Calculated properties

r2SCAN run on Co3Al2Sn2 [Immm, no. 71] finished: net magnetisation = 1.52 μB per formula unit
r2SCAN run on TlAs2O6 [P-31m, no. 162] finished: net magnetisation = 0.00 μB per formula unit